First-principles data

| Crystal | Symmetry | Theory | Remark | Result |
|---|---|---|---|---|
| Cs3Gd2Cl9 | R-3c | r²SCAN+rVV10 | - | net moment per formula unit 0.00 μB |
| Sc4As3 | I-43d | r2SCAN | - | total spin moment 2.56 μB per formula unit |
| CuNi2Co | R3m | PBEsol | - | net magnetic moment per formula unit 2.78 μB |
| GaCu2Ac3O9 | P-3m1 | r2SCAN | - | total magnetic moment 0.00 μB/formula unit |
| Ba2FeNbO6 | P4/mmm | PBEsol | not the ground state | total magnetic moment per formula unit 3.86 μB |
| V2MgO4 | I4_1/amd | CAM-B3LYP | - | net magnetic moment 0.00 μB per formula unit |
| ZnI2O6 | P2_1 | r2SCAN | - | total spin moment per formula unit 0.00 μB |
| Cu2Pd6B | P-3m1 | r2SCAN | - | magnetic moment per formula unit 0.00 μB |
| Mo3Nb3Si2 | R32 | r2SCAN | - | total spin moment per formula unit 0.00 μB |
| PtLi3Ge3 | P-4m2 | PBEsol | - | total magnetic moment 0.00 μB per formula unit |
| MnAg4SO3 | P-3m1 | r²SCAN+rVV10 | the magnetic order is undecided | magnetic moment 0.00 μB/formula unit |
| Ag6Au2V | C2/m | r2SCAN | not the ground state | net moment 3.04 μB/formula unit |
| La4YTi4N10 | I4/mmm | HSE06 | - | net magnetic moment 0.00 μB per formula unit |
| CoPd3 | R-3m | LDA | - | net moment 2.85 μB per formula unit |
| RuLi3O4 | P2/c | r2SCAN | - | net magnetic moment per formula unit 0.00 μB |
| Rb2PtSe2 | Immm | r²SCAN+rVV10 | - | net magnetic moment 0.00 μB per formula unit |